Calculated properties

1. TiGa₂ [Cmmm]: r²SCAN elastic constant (C11) 215 GPa, elastic constant (C12) 62.6 GPa, elastic constant (C13) 76.8 GPa, elastic constant (C22) 198 GPa, elastic constant (C23) 72.4 GPa, elastic constant (C33) 204 GPa
2. NiNb2Te2O10 [P-1]: r²SCAN+U elastic constant (C11) 147 GPa, elastic constant (C12) 30.2 GPa, elastic constant (C13) 31.4 GPa, elastic constant (C22) 148 GPa, elastic constant (C23) 16.3 GPa, elastic constant (C33) 178 GPa
3. Ni3Mn2Nb(PO4)6 [P1]: r²SCAN+U elastic constant (C44) 45.2 GPa, elastic constant (C55) 44.2 GPa, elastic constant (C66) 45.3 GPa, elastic constant (C14) 12.2 GPa, elastic constant (C15) -1.0 GPa, elastic constant (C16) 11.6 GPa
4. Sc2Os5B4 [Pbam]: r²SCAN elastic constant (C44) 170 GPa, elastic constant (C55) 176 GPa, elastic constant (C66) 136 GPa